Computed values

| Formula | Space group | Functional | Result |
|---|---|---|---|
| Zr3Co2Cu | Cmmm, #65 | PBEsol | unit cell volume 190.4 Å³; number of atoms in the cell 12; volume per atom 15.86 Å³ |
| InGa5As6 | Cm, #8 | PET-MAD-S 1.6+D3(BJ) (machine-learned potential) | unit cell volume (24 atoms) 560.0 Å³; volume per atom 23.33 Å³ |
| Ca2CdSb2 | Pnma, #62 | r2SCAN+rVV10 | conventional cell volume 585.2 Å³; number of atoms in the cell 20 |
| Mg2Zn6Ga | P-3m1, #164 | r2SCAN | volume of the conventional unit cell 147.1 Å³; number of atoms in the cell 9 |
| Cs6KBi3F20 | Fmm2 | r2SCAN+rVV10 | volume of the conventional unit cell 2653 Å³; number of formula units Z 4 |
| manganese trifluoride | P6_322, #182 | r2SCAN | unit cell volume 92.88 Å³; number of formula units Z 2 |
| InAl3As2Sb2 | R3m, #160 | HISS | unit cell volume (hexagonal axes) 648.9 Å³; number of atoms in the cell 24; volume per atom 27.04 Å³ |
| SrCuSBr | P4/nmm, #129 | PET-MAD-S 1.6+D3(BJ) (machine-learned potential) | cell volume 181.6 Å³; number of formula units Z 2 |
| RuCoAl2 | P4/mmm | LDA | volume of the conventional unit cell 48.05 Å³; number of atoms in the cell 4 |
| Cu3Be2O5 | Pmmm, #47 | r2SCAN+U | unit cell volume 182.2 Å³; number of atoms in the cell 20 |
| Bi2InS4Cl | C2/m, #12 | r2SCAN+rVV10 | volume of the unit cell (Z = 2) 371.4 Å³ |
| Mg7MnO8 | P4/mmm, #123 | SevenNet-l3i5 (machine-learned potential) | volume of the unit cell 158.4 Å³; number of formula units Z 1; volume per atom 9.899 Å³ |
| BaPtSn2 | R-3m, #166 | r2SCAN | unit-cell volume (hexagonal axes, Z = 3) 341.6 Å³; volume per atom 28.47 Å³ |
| cotunnite-type calcium dihydride | - | PBEsol | cell volume V (Z = 4) 137.1 Å³; volume per atom 11.42 Å³ |
| Mg5SSe4 | Imm2, #44 | r2SCAN | unit cell volume 508.3 Å³; number of formula units Z 2 |
| ZrW2O7 | P2_1, #4 | r2SCAN+rVV10 | unit cell volume (40 atoms) 473.6 Å³; volume per atom 11.84 Å³ |
| CsK3Au2BiSb | Pm, #6 | PBEsol | unit cell volume (8 atoms) 284.9 Å³ |
| Ca2CuF8 | C2/m, #12 | PBEsol | unit cell volume 284.3 Å³; number of atoms in the cell 22; volume per atom 12.92 Å³ |
| FrFe2Cl7 | Cm | r2SCAN+U | cell volume (40 atoms) 1255 Å³ |
| α-Sn | Fd-3m | rev-vdW-DF2 | unit cell volume 288.9 Å³; number of atoms in the cell 8 |
| In2Sn2O5 | P-3m1, #164 | rev-vdW-DF2 | unit cell volume (Z = 1) 133.8 Å³ |
| Ga4C | P-43m, #215 | LDA | volume of the conventional unit cell (Z = 1) 75.33 Å³ |
| GeScGaTe4 | I-4 | PET-MAD-S 1.6 (machine-learned potential) | volume of the conventional unit cell (Z = 2) 493.6 Å³; volume per atom 35.26 Å³ |
| CsRh2As2 | I4/mmm, #139 | r2SCAN | cell volume V (10 atoms) 240.1 Å³; volume per atom 24.01 Å³ |
| Ba2Pb5Bi | I4/mmm, #139 | r2SCAN | unit cell volume 537.9 Å³; number of formula units Z 2 |
| 2D layered perovskite caesium antimony iodide | - | optB86b-vdW | cell volume V 630.0 Å³; number of formula units Z 1 |
| ScMo2S4Cl3 | P312, #149 | r2SCAN+rVV10 | unit cell volume (20 atoms) 439.2 Å³; volume per atom 21.96 Å³ |
| Heusler Ru2HfSn | Fm-3m, #225 | r2SCAN+rVV10 | cell volume V 260.0 Å³; number of atoms in the cell 16; volume per atom 16.25 Å³ |
| ε-tantalum mononitride | P-62m, #189 | PBEsol | unit cell volume 67.45 Å³; number of formula units Z 3 |
| titanium monocarbide | P6_3/mmc, #194 | LDA | cell volume V (Z = 2) 46.02 Å³; volume per atom 11.51 Å³ |
| OsP4 | C2/m | r2SCAN | unit cell volume 183.6 Å³; number of formula units Z 2 |
| Ba2ScAuS6 | Fm-3m | PBEsol | volume of the unit cell (Z = 4) 925.3 Å³ |